DFT results

With r²SCAN+rVV10, we obtain for melt-quenched amorphous AlO₀.₆₄₄N₀.₅₇₁ (remark: a learned potential made the glass) a Cahill-Pohl minimum thermal conductivity at 300 K of 1.5 W/(m K), a Cahill-Pohl minimum thermal conductivity at high temperature of 2.1 W/(m K), a longitudinal speed of sound of 8.94 km/s and a transverse speed of sound of 5.03 km/s.
With r²SCAN+rVV10, we obtain for a HfGeTe₄(010)/tin monosulfide (100) junction a work of separation of 0.22 J/m², a shortest distance across of 3.48 Å and an interface dipole of 0.05 eV.
Calculations on PdRh₉Mn₂ (space group No. 123) with r²SCAN yield a log moment slope with log volume of 1.41 and a hydrostatic bulk modulus of 226 GPa.
Calculations on Cu replacing Y (Cu_{Y}) in YAG (Al₅Y₃O₁₂) (in the growth that favours it most) with r²SCAN with HSE06 band edges yield a formation energy with Fermi level in mid gap of 1.45 eV.
With r²SCAN, we obtain for Al₃Pt₂Ca (space group No. 12) a mean Bader basin volume (Ca) of 13.5 Å³, a mean Bader basin volume (Pt) of 35.7 Å³ and a mean Bader basin volume (Al) of 8.2 Å³.
Calculations on 1L-SnSe supported on titanium(0001) with r²SCAN+rVV10 (remark: the sheet didn't stay whole) yield a unrelaxed work of separation of 4.507 J/m², a work function of the contact of 4.594 eV and a change of vacuum level on adding the sheet of -0.048 eV.
With r²SCAN+rVV10, we obtain for PtY₄Te₃ (space group No. 65) a colour CIELAB (L*) of 59, a colour CIELAB (a*) of 2, a colour CIELAB (b*) of -4 and a colour CIELAB (C*) of 4.
Calculations on C replacing O (C_{O}) in scheelite-type MoCaO₄ (in the growth that favours it most) with r²SCAN with HSE06 band edges (remark: further charges may be stable) yield a formation energy with Fermi level at valence band top (charge +4) of -5.67 eV, a formation energy with Fermi level at valence band top (charge +3) of -3.33 eV, a formation energy with Fermi level at valence band top (charge +2) of -1.25 eV, a formation energy with Fermi level at valence band top (charge +1) of 1.51 eV, a formation energy with Fermi level at valence band top (charge 0) of 4.68 eV and a formation energy with Fermi level at valence band top (charge -1) of 8.25 eV.
With rSCAN, we obtain for Rb₂SeBr₄ (space group No. 139) (+1% biaxial strain in the (110) plane) an energy relative to the unstrained cell of 0.351 meV/atom and a mean in-plane stress, positive in tension of 0.179 GPa.
With r²SCAN shifted to the HSE06 gap, we obtain for CdMgNa₂F₆ (space group No. 14) an onset of direct absorption at 1 per μm of 7.57 eV, a computed onset above band gap of 0.49 eV, an onset of direct absorption at 10 per μm of 7.96 eV, a direct absorption at 589 nm of 0.00 per μm and an efficiency of an ideal solar cell 0.5 μm thick by direct absorption of 0.0 %.
With r²SCAN+rVV10, we obtain for PtSrSb (space group No. 187) a vibrational free energy (50 K) of 18 meV/atom, a vibrational free energy (100 K) of 11 meV/atom, a vibrational free energy (200 K) of -19 meV/atom, a vibrational free energy (298 K) of -60 meV/atom, a vibrational free energy (600 K) of -231 meV/atom and a vibrational free energy (1000 K) of -517 meV/atom.
Calculations on Sn₂Ni₃Zr₂ (space group No. 160) with r²SCAN yield a reflectance (450 nm) of 44 %, a reflectance (550 nm) of 47 %, a reflectance (633 nm) of 46 % and a reflectance (650 nm) of 46 %.
Calculations on AuIr₄Sc₅ (space group No. 123) with r²SCAN yield an elastic constant (C11) of 267 GPa, an elastic constant (C12) of 103 GPa, an elastic constant (C13) of 118 GPa, an elastic constant (C33) of 237 GPa, an elastic constant (C44) of 76.3 GPa and an elastic constant (C66) of 69.9 GPa.
With LDA, we obtain for Sr2MgHg3 (space group Cm) a formation energy of -0.57 eV per atom.
With r²SCAN, we obtain for Co replacing Nb (Co_{Nb}) in D022 Al₃Nb (space group No. 139) (1 in 9) a lattice constant a of 3.826 Å, a lattice constant c of 8.480 Å, a mean distance from the doped site to its 12 nearest neighbours of 2.760 Å and a change in volume per atom of -1.271 %.
In the lab, undoped Ta2SrO6 (orthorhombic, Pnma) shows a band gap of 4.4 eV. With r²SCAN-L, we obtain for Na replacing Sr (Na_{Sr}) in α-Ta₂SrO₆ (1 in 4) a computed widest gap near the Fermi level of 3.352 eV and a computed gap between filled and empty levels of 0.000 eV.
Calculations on MoTaNb₂ (space group No. 12) (on the lattice of Nb2WMo) with LDA yield a density of states within about 0.2 eV of the Fermi level of 1.061 states/eV per atom and a mean Fermi velocity of 5.658 10⁵ m/s.
Calculations on wurtzite GaN with r²SCAN yield a specific heat at 300 K of 0.421 J/(g K).
With r²SCAN, we obtain for GaIn₄Zn₃Sr₂ (space group No. 115) an interband ε2 (3 eV) of 16 and an interband ε2 (5 eV) of 4.2.
With r²SCAN, we obtain for Y3Ni4Zn7 (space group C2/m) an absorption of a small sphere in water (400 to 700 nm) of 18 μm²/μm³ and an absorption of a small sphere in water (700 to 1350 nm) of 4.5 μm²/μm³.
With HSE06, we obtain for a (100)-oriented C₅H₆N₃NaO₇ surface (space group No. 11) (terminated by 2 H, with H₂O₄ beneath, from the bulk band edges) a surface ionization energy of 6.77 eV.
With rVV10, we obtain for C₁₄H₂₀MnN₂S₁₀ (space group No. 2) a formation energy of -0.08 eV per atom.
With r²SCAN, we obtain for ScY₃O₆ (space group No. 148) (at 600 K) a cubic forces at classical thermal displacements percent of harmonic of 19, a four phonon percent of heat carrying phonons scattering of 4 and a tunnelling percent of conductivity of 12.
Calculations on K₂Np₃O₁₄Se₂ (space group No. 2) with r²SCAN+U yield an other spins edge below the valence band top of 0.00 eV and an other spins edge above the conduction band bottom of 0.18 eV.
Calculations on Rb₃AsSe₄ (space group No. 62) with r²SCAN+rVV10 yield a mean phonon frequency (Rb) of 70 cm-1, a mean phonon frequency (As) of 216 cm-1 and a mean phonon frequency (Se) of 117 cm-1.
Calculations on Mn interstitial migration in zinc-blende BN (neutral, unpaired electrons: 1) with RPA+ on HSE06's orbitals (remark: If the spin changes on the way, to 3 unpaired electrons, the barrier in r2SCAN could be as low as 1.60 eV; If the spin changes on the way, to 3 unpaired electrons, the barrier in HSE06 could be as low as 1.38 eV; this method missed its lab check) yield a migration barrier (in all three dimensions) of 2.16 eV.
With r²SCAN+rVV10 with HSE06 band edges, we obtain for a vacant F site (Va_{F}) in SrSb₂F₁₂ (space group No. 2) (site 2i at 0.44 0.79 0.09) (remark: further charges may be stable) a zero phonon line (hole capture at charge 0) of 5.12 eV, a relaxation energy (hole capture at charge 0) of 1.63 eV, a mean phonon energy (hole capture at charge 0) of 58 meV, a lower bound on the Huang Rhys factor (hole capture at charge 0) of 28.1, a classical barrier to nonradiative capture (hole capture at charge 0) of 1.88 eV and an emission peak if radiative (hole capture at charge 0) of 3.49 eV.
With r²SCAN+rVV10, we obtain for C₁₂H₈CoN₂O₆ (space group No. 15) an elastic constant (C46) of 0.7 GPa.
Calculations on Sn₃Zn₂O₈ (space group No. 12) with r²SCAN yield a formation energy of -1.71 eV per atom.
Calculations on CaCuAl3 (space group Pnma) with r²SCAN yield an interband ε2 (0.5 eV) of 41, an interband ε2 (0.75 eV) of 45, an interband ε2 (1 eV) of 31, an interband ε2 (1.25 eV) of 27, an interband ε2 (1.5 eV) of 34 and an interband ε2 (2 eV) of 32.
With GAM, we obtain for La2Zn2AsSbO2 (space group P4mm) (+1.6% biaxial strain in the (001) plane) a lowest optical phonon at the zone centre (negative if imaginary) of 36.83 cm⁻¹.
Calculations on Sn₃Y₅S (space group No. 193) with r²SCAN yield a colour CIELAB (L*) of 73, a colour CIELAB (a*) of 0.00, a colour CIELAB (b*) of 2 and a colour CIELAB (C*) of 2.